Calculated properties

Crystal	Space group	Method	Unit cell volume (Z = 1) [Å³]	Volume per atom [Å³]
Y2Co3NiSi4	P-4m2	DFT (r2SCAN)	145.8	14.58